SrBaSeTe [R3m] by DFT-PBEsol → volume of the unit cell (hexagonal axes) 426.6 Å³, number of atoms in the cell 12
Ti3SiSe8 [C2/m] by DFT-PBEsol → volume of the unit cell (Z = 2) 494.8 Å³, volume per atom 20.62 Å³
La2Mg2Rh4B [I4/mmm] by DFT-r2SCAN → volume of the unit cell (18 atoms) 323.6 Å³
Ge₅STe₄ [C2/m] by PET-MAD-S 1.6 (machine-learned potential) → volume of the unit cell 505.7 Å³, number of formula units Z 2
TaV₅W₆ [Immm] by DFT-r2SCAN → volume of the unit cell 356.2 Å³, number of formula units Z 2
stannite Ag₂CdGeSe₄ [I4̄2m] by DFT-r2SCAN → volume of the unit cell (Z = 2) 423.2 Å³, volume per atom 26.45 Å³
KMgVCl₆ [C2/c] by r2SCAN+U+rVV10 → volume of the unit cell (Z = 4) 940.3 Å³
L12 AuAg3 [Pm-3m] by EAM (force field) → volume of the unit cell 67.25 Å³, number of formula units Z 1
Ag₅CuSn₂ [Pm] by PET-MAD-S 1.6 (machine-learned potential) → volume of the unit cell (8 atoms) 144.6 Å³, volume per atom 18.07 Å³
ZrBeC [P6₃/mmc] by DFT-PBE → volume of the unit cell 62.28 Å³, number of formula units Z 2
CuMn₃Ag₂ [Pm] by DFT-PBEsol → volume of the unit cell (6 atoms) 85.02 Å³
CdMgS₂ [P3m1] by PET-OMAD-S (machine-learned potential) → volume of the unit cell (4 atoms) 94.55 Å³
InP₃ [R3̄m] by PET-OMat-S (machine-learned potential) → volume of the unit cell (hexagonal axes, Z = 6) 493.9 Å³
Mn₃Al₂Sn [P4/mmm] by DFT-r2SCAN → volume of the unit cell (Z = 1) 93.24 Å³
RbLiI2O6 [Pm] by DFT-HSE06 → volume of the unit cell 206.5 Å³, number of formula units Z 1
Cu₂ZnSiO₄ [C2/m] by r2SCAN+D3(BJ) → volume of the unit cell 163.3 Å³, number of formula units Z 2
chernovite-(Y) (YAsO₄) by WC → volume of the unit cell (24 atoms) 317.3 Å³, volume per atom 13.22 Å³
double perovskite Ba₂YTaO₆ [Fm3̄m] by SevenNet-l3i5 (machine-learned potential) → volume of the unit cell (Z = 4) 623.5 Å³
Na₂TaNbO₆ [Fm3̄m] by MACE-MPA-0 (machine-learned potential) → volume of the unit cell (40 atoms) 510.1 Å³
Pa2Ta4Al7 [R-3m] by DFT-r2SCAN → volume of the unit cell (hexagonal axes, 39 atoms) 690.7 Å³
Hg₆SSe₂Te₃ [P3m1] by PET-OMat-S (machine-learned potential) → volume of the unit cell (Z = 1) 398.4 Å³
SrTe₂O₇ [P2₁2₁2₁] by r2SCANh → volume of the unit cell 589.6 Å³, number of formula units Z 4
Al₂S₃ [R3̄c] by DFT-r2SCAN → volume of the unit cell (hexagonal axes, 30 atoms) 517.2 Å³
TiCu3 [Pm-3m] by MACE-MPA-0 (machine-learned potential) → volume of the unit cell 53.33 Å³, number of formula units Z 1